DFT results

Hf2RhAg3 (P4mm); r2SCAN+rVV10; density of states within about 0.2 eV of the Fermi energy: 0.564 states/eV per atom
NbAg4 (I4/m), -2% (001) biaxial strain; HSE06; density of states within about 0.2 eV of the Fermi energy: 0.605 states/eV per atom; energy relative to the unstrained structure: 4.991 meV/atom; average in-plane normal stress (+ tensile, − compressive): -2.650 GPa
Ag2PdSn (P21/m), +4.5% shear strain between [010] and [100]; r2SCAN; density of states within about 0.2 eV of the Fermi energy: 0.332 states/eV per atom; energy relative to the unstrained structure: 1.123 meV/atom; shear stress σ_s: 0.477 GPa
Ta2Nb2VN5 (P-6m2), -3% (0001) biaxial strain; PBEsol; density of states within about 0.2 eV of the Fermi energy: 0.077 states/eV per atom; energy relative to the unstrained structure: 48.67 meV/atom; average in-plane normal stress (+ tensile, − compressive): -26.46 GPa
Zr2Nb2Pd (I4/mmm); TASK; density of states within about 0.2 eV of the Fermi energy: 0.815 states/eV per atom
ordered Hf0.5Zr0.5 (P-6m2), +3% biaxial strain parallel to (0001), zero out-of-plane strain; PBEsol; density of states within about 0.2 eV of the Fermi energy: 0.967 states/eV per atom; ⟨v_F⟩: 3.074 10⁵ m/s; energy relative to the unstrained structure: 27.51 meV/atom; average in-plane normal stress (+ tensile, − compressive): 6.387 GPa
MgLaIrGe2 (I-4m2), uniaxial strain ε = +2.4% along [001]; LDA; density of states within about 0.2 eV of the Fermi energy: 0.500 states/eV per atom
RbNaZnF6 (P312); PBEsol (remark: doubtful: two programs disagree under PBEsol); density of states within about 0.2 eV of the Fermi energy: 1.575 states/eV per atom